{"formula": "DyCo3B2", "sg": "P6/mmm", "xc": "DFT (r2SCAN)", "remark": "4f moments left out", "magnetic moment [μB/formula unit]": 0.28}
{"formula": "V2SbAsS6", "sg": "Cm", "xc": "DFT (LDA)", "remark": "another spin order may be lower", "magnetic moment [μB/formula unit]": 3.98}
{"formula": "Pd3Se8", "sg": "R-3", "xc": "DFT (r2SCAN)", "magnetic moment [μB/formula unit]": 0.00}
{"formula": "hexagonal barium titanium oxide", "sg": "P63/mmc", "xc": "hybrid DFT (HSE06)", "magnetic moment [μB/formula unit]": 0.00}
{"formula": "CaNi5In", "sg": "R-3m", "xc": "DFT (r2SCAN)", "magnetic moment [μB/formula unit]": 0.00}
{"formula": "MnInAl", "sg": "P42/mmc", "xc": "AM05", "remark": "not the ground state", "magnetic moment [μB/formula unit]": 1.52}
{"formula": "V6F13", "sg": "P-1", "xc": "r²SCAN+U", "magnetic moment [μB/formula unit]": 5.00}
{"formula": "ReZn2Ge2", "sg": "Fmmm", "xc": "DFT (r2SCAN)", "magnetic moment [μB/formula unit]": 0.00}